{"formula": "rhombohedral SnInPdBa", "sg": "R3m, no. 160", "xc": "PET-OMat-S (machine-learned potential)", "B_0 [GPa]": 43}
{"formula": "orthorhombic PdSi₂P₃", "sg": "Imm2, no. 44", "xc": "DFT-r2SCAN", "B_0 [GPa]": 109}
{"formula": "VMnGa5", "sg": "Cmmm", "xc": "DFT-r2SCAN", "B_0 [GPa]": 108}
{"formula": "tetragonal InCuGeS₄", "sg": "I4̄, no. 82", "xc": "r2SCAN+rVV10", "B_0 [GPa]": 46}